| crystal | symmetry | method | result |
|---|---|---|---|
| WMo3S3Se5 | Pm | vdW-DF | unit-cell volume (12 atoms) 262.9 Å³ |
| BaThSbS | P4/nmm | r2SCAN+rVV10 | unit-cell volume 513.8 Å³; number of formula units Z 4 |
| KSnS2 | R-3m | LDA | unit-cell volume (hexagonal axes, Z = 3) 292.1 Å³ |
| Ni₃Co₂Cu₃ | No. 115 | PET-OMat-S (machine-learned potential) | unit-cell volume (Z = 1) 89.24 Å³; volume per atom 11.16 Å³ |